DFT results

We ran HSE06 on Sr3N2 (C2/m) (+3% uniaxial strain along [100]) and found that its theoretical electronic band gap is 1.37 eV.
We ran r²SCAN on AgNi$_{7}$ (R-3m) and found that its theoretical electronic band gap is 0.00 eV.
We ran GW (G0W0 from r²SCAN) on ZnBeS$_{2}$ (I-42d) and found that its theoretical electronic band gap is 4.72 eV.
We ran HSE06 on Ba2AmMoO6 (C2/m) and found that its theoretical electronic band gap is 1.19 eV.
We ran SOGGA11-X on Li$_{2}$BaAsP (I4mm) and found that its theoretical electronic band gap is 2.40 eV.
When a random solid solution of CdGe(As$_{1-x}$P$_{x}$)$_{2}$ (x = 0.896) (I-42d) is calculated with HSE06, the theoretical electronic band gap is 1.60 eV.
When AlBSF4 (P21) is calculated with r²SCAN+rVV10, the theoretical electronic band gap is 3.92 eV.
We ran r²SCAN on Mg$_{2}$AuI$_{5}$ (C2/m) and found that its theoretical electronic band gap is 2.83 eV.